Crystal & Symmetry & Theory & Remark & Result \\
\hline
cubic VMn$_2$Co & Fm$\bar{3}$m, cubic & r²SCAN & - & elastic constant (C11) 228 GPa; elastic constant (C12) 103 GPa; elastic constant (C44) 86.1 GPa \\
Pd7Al3 & C2/m & r²SCAN & - & elastic constant (C44) 71.4 GPa; elastic constant (C55) 51.3 GPa; elastic constant (C66) 76.3 GPa; elastic constant (C15) 12.9 GPa; elastic constant (C25) -0.5 GPa; elastic constant (C35) -13.2 GPa \\
monoclinic La$_2$InN$_3$ & C2/c, monoclinic & r²SCAN & - & elastic constant (C44) 58.3 GPa; elastic constant (C55) 57.5 GPa; elastic constant (C66) 48.2 GPa; elastic constant (C15) -6.2 GPa; elastic constant (C25) -9.7 GPa; elastic constant (C35) 20.2 GPa \\
Ge$_{2}$Ir$_{2}$Tb & P4/nmm, #129 & r²SCAN & - & elastic constant (C11) 238 GPa; elastic constant (C12) 143 GPa; elastic constant (C13) 143 GPa; elastic constant (C33) 260 GPa; elastic constant (C44) 55.2 GPa; elastic constant (C66) 53.8 GPa \\
Ag$_{2}$CaF$_{8}$Ru & P2/m, #10 & r²SCAN & - & elastic constant (C46) 0.1 GPa \\
BaCaGaF7 & P2/c & r²SCAN & - & elastic constant (C46) 2.3 GPa \\
RbAcSnS4 & P21/m & r2SCAN+rVV10 & elastically unstable & elastic constant (C46) -2.6 GPa \\
orthorhombic Ba$_3$Mg$_4$Zn$_4$ & Immm, orthorhombic & r²SCAN & - & elastic constant (C44) 7.4 GPa; elastic constant (C55) 7.1 GPa; elastic constant (C66) 28.0 GPa \\
orthorhombic Ca$_3$PdGe$_3$ & Cmcm, orthorhombic & r²SCAN & - & elastic constant (C11) 115 GPa; elastic constant (C12) 35.5 GPa; elastic constant (C13) 47.1 GPa; elastic constant (C22) 113 GPa; elastic constant (C23) 34.7 GPa; elastic constant (C33) 108 GPa \\
orthorhombic La$_6$PN$_4$ & Cmcm, orthorhombic & r²SCAN & - & elastic constant (C44) 41.8 GPa; elastic constant (C55) 50.8 GPa; elastic constant (C66) 53.2 GPa \\
tetragonal Sc$_2$Ir$_5$P$_2$ & P4/mmm, tetragonal & r²SCAN & - & elastic constant (C11) 399 GPa; elastic constant (C12) 149 GPa; elastic constant (C13) 155 GPa; elastic constant (C33) 392 GPa; elastic constant (C44) 119 GPa; elastic constant (C66) 152 GPa \\
monoclinic Sc$_2$Fe$_2$Si$_2$C & C2/m, monoclinic & r²SCAN & - & elastic constant (C11) 298 GPa; elastic constant (C12) 94.5 GPa; elastic constant (C13) 64.4 GPa; elastic constant (C22) 281 GPa; elastic constant (C23) 120 GPa; elastic constant (C33) 246 GPa \\
orthorhombic BiCuSnS$_4$ & Imma, orthorhombic & r²SCAN & - & elastic constant (C11) 97.8 GPa; elastic constant (C12) 42.5 GPa; elastic constant (C13) 51.6 GPa; elastic constant (C22) 118 GPa; elastic constant (C23) 56.6 GPa; elastic constant (C33) 95.7 GPa \\
monoclinic La$_3$NiC$_4$ & C2/m, monoclinic & r²SCAN & - & elastic constant (C11) 223 GPa; elastic constant (C12) 48.6 GPa; elastic constant (C13) 69.0 GPa; elastic constant (C22) 141 GPa; elastic constant (C23) 65.0 GPa; elastic constant (C33) 114 GPa \\
tetragonal Hf$_2$Ni$_2$Ir$_2$ZnAl & P$\bar{4}$m2, tetragonal & r²SCAN & - & elastic constant (C11) 289 GPa; elastic constant (C12) 114 GPa; elastic constant (C13) 191 GPa; elastic constant (C33) 211 GPa; elastic constant (C44) 87.5 GPa; elastic constant (C66) 12.2 GPa \\
orthorhombic Hf$_2$Ga$_2$Al & Fdd2, orthorhombic & r²SCAN & - & elastic constant (C11) 258 GPa; elastic constant (C12) 76.1 GPa; elastic constant (C13) 59.5 GPa; elastic constant (C22) 214 GPa; elastic constant (C23) 89.3 GPa; elastic constant (C33) 249 GPa \\